Computed values

* Sn0.66Zn0.34O1.66 glass: r²SCAN+rVV10 (remark: a learned potential made the glass) density (d) 6.337 g cm⁻³, modulus of elasticity 127.621 GPa, cation coordination number (mean) 5.405, mean bond length ⟨d⟩ 2.050 angstrom, E_form -1.712 eV/atom
* Rh1.5Co0.5MnAl [Fm-3m], configurationally random alloy: r2SCAN average sphere-integrated spin moment magnitude per Co atom 1.33 Bohr magnetons, average sphere-integrated spin moment magnitude per Rh atom 0.27 Bohr magnetons, average sphere-integrated spin moment magnitude per Mn atom 3.55 Bohr magnetons, average sphere-integrated spin moment magnitude per Al atom 0.07 Bohr magnetons
* MgO6Si2V [P21/c]: r²SCAN+U largest atomic magnetic moment 2.20 Bohr magnetons, saturation magnetization 0.00 T, energy of the lowest non-ferromagnetic order relative to the ferromagnetic state -87 meV per magnetic atom
* Si0.82Mg0.18O1.82 glass: r²SCAN+rVV10 (remark: a learned potential made the glass) phonon heat capacity Cv(500 K) in the harmonic approximation 0.986 J/g·K, phonon heat capacity Cv(600 K) in the harmonic approximation 1.05 J/g·K
* LaAl4Si3 [R-3]: r2SCAN volume per atom 21.0 Å³ per atom
* La4Pt4MgCd [C2/m]: HSE06 computed bandgap energy 0.00 eV
* MgZn2-type Os2Pu: r2SCAN magnetic moment 1.36 Bohr magnetons per atom
* MgNi2O3 [P-3m1]: GW (G0W0 from r²SCAN) computed minimum vertical gap between the valence and conduction bands 4.60 eV, computed SOC-corrected band gap 4.42 eV, QP weight at the VBM 0.67, quasi-particle pole strength at the conduction band bottom 0.81
* Sr2Ir4SnSb3 [P-4m2]: r2SCAN ħω_p (intraband, unscreened) 3.47 eV, minimum Drude plasma frequency over polarization directions 1.86 eV, energy of the lowest plasmon mode 15.96 eV, plasmonic quality factor −ε1/ε2 at 633 nm 0.16, αs (opaque sample) 44 %, daylight transmission at 10 nm thickness 37 %
* As4Ba3Ca2 [C2/m]: r²SCAN+rVV10 imaginary part of the interband dielectric function at 0.5 eV 1.5, imaginary part of the interband dielectric function at 0.75 eV 0.66, imaginary part of the interband dielectric function at 1 eV 0.84, imaginary part of the interband dielectric function at 1.25 eV 0.84, imaginary part of the interband dielectric function at 1.5 eV 0.75, imaginary part of the interband dielectric function at 2 eV 3.4
* ordered Mg0.75Cd0.125Zn0.125O [P4/mmm], Li_Mg defect, Wyckoff 1a (0, 0, 0), at the chemical potential limit that most favors the defect: r²SCAN with HSE06 band edges formation energy E_f of the defect with charge 0 for a Fermi level at the top of the valence band 0.28 eV, formation energy E_f of the defect with charge -1 for a Fermi level at the top of the valence band 0.32 eV
* yttrium dititanate [Cmc21]: r2SCAN formation energy relative to the convex hull 61 meV per atom, cohesion energy 7.00 eV/atom, theoretical density 4.93 g cm⁻³; vs observed: Y2Ti2O7 (pyrochlore, Fd-3m): density 5.03 g/cm³ (directly measured density)
* LaRhSr [P3m1]: r²SCAN+rVV10 ωp 2.07 eV, rms electron group velocity at EF 3.84 ×10⁵ m/s, ρλ 46.8 ×10⁻¹⁶ Ω m², minimum plasma frequency 2.02 eV, maximum plasma frequency 2.17 eV, product of resistivity and electron mean free path along the most favourable axis 39.7 ×10⁻¹⁶ Ω m²
* CoNbRu3Ti3 [Amm2]: PBEsol density of electronic states g(E) within roughly 0.4 eV on either side of the Fermi level 0.656 states/eV per atom, degree of spin polarisation around EF 15.70 %, highest spin moment of any atom 1.169 Bohr magnetons
* Ga2InN3 [Cm]: r²SCAN+rVV10 theoretical density 6.50 g cm⁻³, signed distance to the hull of all other phases (positive above) 64 meV per atom, cohesion energy 4.31 eV/atom
* C13H6F3I2N [P212121], pressure: 4 GPa: r²SCAN+D3(BJ) (remark: doubtful: the cell isn't fully relaxed) me* 3.27 m_e
* O2Rb3S2V [Fmm2]: r²SCAN+rVV10 density of states effective mass for electrons 2.5 m_e, effective density of states at the conduction band edge at 300 K 9.7e+19 cm⁻³, energy of the next conduction band above the lowest one 0.35 eV, hole effective mass 1.7 m_e, density of states effective mass of holes 2.7 m_e, effective density of states in the valence band at 300 K 1.1e+20 cm⁻³
* magnesium ditantalate [P321]: r2SCAN ab-plane effective electron mass 8.1 m_e, electron effective mass me* along the c direction 0.96 m_e
* ordered SrZn2Ga0.5Al1.5 [P-4m2]: r2SCAN average Bader charge of Sr 1.34 e, average Bader charge of Zn -0.94 e, average Bader charge of Ga -0.39 e, average Bader charge of Al 0.49 e
* BaSnF6(01-12)/K2SO4(010) stack: r²SCAN+rVV10 with HSE06 band edges barrier height for holes going from BaSnF6 to K2SO4 -2.58 eV, barrier height for electrons going from K2SO4 to BaSnF6 -2.41 eV
* Fe2TiGa [Fm-3m]: r²SCAN+DMFT at 600 K with a fixed double counting (remark: with mostly assumed scattering) electronic thermal conductivity κe in the paramagnetic state at 600 K from DMFT 15.4 W m-1 K-1
* AlAu2Ca2 [C2/c]: r2SCAN D(EF) with spin-orbit interaction 0.53 per eV per atom
* glassy Fe0.81Co0.08B0.11: r2SCAN (remark: a learned potential made the glass) phonon heat capacity Cv(100 K) in the harmonic approximation 0.236 J/g·K, phonon heat capacity Cv(150 K) in the harmonic approximation 0.330 J/g·K, phonon heat capacity Cv(200 K) in the harmonic approximation 0.383 J/g·K, phonon heat capacity Cv(250 K) in the harmonic approximation 0.415 J/g·K, phonon heat capacity Cv(300 K) in the harmonic approximation 0.435 J/g·K, phonon heat capacity Cv(400 K) in the harmonic approximation 0.457 J/g·K
* TaS2(0001) on a CeO2(111) substrate: r²SCAN+rVV10 with HSE06 band edges (remark: this method failed a lab check: a barrier's change between two metals on one substrate) ΦBn 2.25 eV, ΦBp 1.23 eV
* Au2Ge4Y3 [C2/m]: r2SCAN E_f -0.82 eV/atom
* C4MoSi2Ti [P3m1], pressure: 4 GPa: PBEsol (remark: without LO-TO splitting) ω_max(Γ) 778 1/cm
* F15LiTiV2 [P21]: r²SCAN+U+rVV10 sliding energy barrier 12.06 meV/Å^2
* AuBiCsRb [Ama2]: r2SCAN (remark: without LO-TO splitting) ω_max(Γ) 146 1/cm
* Se5Sn4 [I4/m]: PBEsol volume per atom 26.6 Å³ per atom
* Cl3FV2 [C2/m]: r²SCAN+U+rVV10 largest spin magnetic moment in an atom-centered sphere 2.26 Bohr magnetons
* O7P2Re [P-1]: HSE06 computed bandgap energy 3.34 eV
* SnYZr [I4/mmm], start: r²SCAN: G0W0 from r²SCAN excited-electron lifetime at 2 eV from one-shot GW 4.9 fs, electron inelastic mean free path λ at 2 eV in the G0W0 approximation 1.9 nm, inelastic lifetime τ of 2 eV holes in the G0W0 approximation 4.3 fs, hole IMFP at 2 eV (G0W0) 0.9 nm, electron inelastic mean free path λ at 5 eV in the G0W0 approximation 0.4 nm